Computed values

Compound	Symmetry	System	Method	Remark	Harmonic average of the effective mass of holes over crystal directions [mₑ]
ZnSiO3	R32	ε_[0001] = +1.2%, uniaxial	DFT-PBE	doubtful	1.329
In2AlN3	I-4m2	-	DFT (LDA)	-	0.223